Simulation summary

## Y4C5 (Pbam)
r2SCAN+rVV10 results
unit cell volume: 287.3 Å³
number of formula units Z: 2

## C8Si7Sn (R3m, #160)
GGA-PBEsol results
volume of the conventional unit cell (hexagonal axes): 528.3 Å³
number of atoms in the cell: 48
volume per atom: 11.01 Å³

## Hf4MoNb (Cmmm, #65)
GGA-PBEsol results
cell volume V (Z = 2): 235.7 Å³
volume per atom: 19.64 Å³

## CuS5Y6 (C2/m, #12)
r²SCAN results
volume of the unit cell: 517.0 Å³
number of formula units Z: 2

## SrCr2O5 (P21/m)
r²SCAN results
cell volume V: 205.2 Å³
number of formula units Z: 2

## AgBiIn2Se2 (I-4m2, #119)
PET-MAD-S 1.6 (machine-learned potential) results
conventional cell volume: 375.1 Å³
number of formula units Z: 2
volume per atom: 31.26 Å³

## Al3As2GaNP (Cm, #8)
GFN1-xTB (tight binding) results
unit cell volume: 304.1 Å³
number of atoms in the cell: 16
volume per atom: 19.00 Å³

## NiSn3Sr (I4mm, #107)
PET-OMat-S (machine-learned potential) results
unit cell volume: 251.0 Å³
number of formula units Z: 2

## PdNiGe (P4/nmm)
SevenNet-l3i5 (machine-learned potential) results
volume of the conventional unit cell: 83.38 Å³
number of formula units Z: 2

## Ba2Bi2O5 (P21/m)
GGA-PBE results
conventional cell volume (18 atoms): 402.5 Å³
volume per atom: 22.36 Å³

## Mo2S8TaW (P3m1, #156)
LDA results
unit cell volume (12 atoms): 208.6 Å³

## Mg2SiGeAs4 (I-4)
PET-OMAD-S (machine-learned potential) results
unit cell volume: 384.1 Å³
number of formula units Z: 2

## Au6Cu5In (P2/m)
r²SCAN results
conventional cell volume (12 atoms): 184.2 Å³
volume per atom: 15.35 Å³

## O4SiTi (P3121, #152)
r²SCAN results
cell volume (18 atoms): 278.1 Å³

## ScTe4 (P4/mcc, #124)
r2SCAN+rVV10 results
conventional cell volume: 312.0 Å³
number of atoms in the cell: 10
volume per atom: 31.20 Å³

## At3Cs2K (P-3m1, #164)
LDA results
unit-cell volume (Z = 1): 307.4 Å³

## CuAlTe2 (P3m1)
rev-vdW-DF2 results
volume of the unit cell (4 atoms): 114.0 Å³

## Mo2CuBe3 (R-3m)
r²SCAN results
unit-cell volume (hexagonal axes, 18 atoms): 196.2 Å³

## BeHg3Te6Zn2 (Cm, #8)
GGA-PBEsol results
unit-cell volume (24 atoms): 720.2 Å³

## Cs3FeI3Br2F (Pc)
HSE results
unit cell volume (Z = 2): 840.0 Å³

## F6PbRbRh (F-43m, #216)
WC results
conventional cell volume: 524.7 Å³
number of formula units Z: 4

## Ag3Ca4MgSr4 (P1, #1)
r²SCAN results
cell volume (Z = 1): 441.6 Å³

## NaNGeO (R3m)
r²SCAN results
unit-cell volume (hexagonal axes): 209.0 Å³
number of atoms in the cell: 12

## Ge9Sn5 (R3m, #160)
PET-OMAD-S (machine-learned potential) results
volume of the unit cell (hexagonal axes, Z = 3): 1130 Å³

## Fe2O16P4Pb3 (P21/c, #14)
r2SCAN+U results
unit cell volume (Z = 2): 686.0 Å³

## AlHfPd6 (Amm2, #38)
r²SCAN results
unit cell volume: 728.5 Å³
number of atoms in the cell: 48
volume per atom: 15.18 Å³

## Cd3Hg2Te5 (Imm2, #44)
PET-OMat-S+D3(BJ) (machine-learned potential) results
cell volume V: 698.5 Å³
number of formula units Z: 2

## Ni16O48Si15Sn (P1, #1)
r2SCAN+U results
cell volume V (80 atoms): 873.6 Å³

## Nb2CuAl (Pmmm)
WC results
unit-cell volume (Z = 1): 62.07 Å³
volume per atom: 15.52 Å³

## AuI2In (C2/m, #12)
MACE-MPA-0 (machine-learned potential) results
volume of the unit cell: 337.0 Å³
number of atoms in the cell: 8

## AlCdCsSe3 (C2221, #20)
r²SCAN results
cell volume: 802.3 Å³
number of atoms in the cell: 24

## LiMg2Pt (Fm-3m, #225)
SevenNet-l3i5 (machine-learned potential) results
volume of the conventional unit cell: 267.3 Å³
number of formula units Z: 4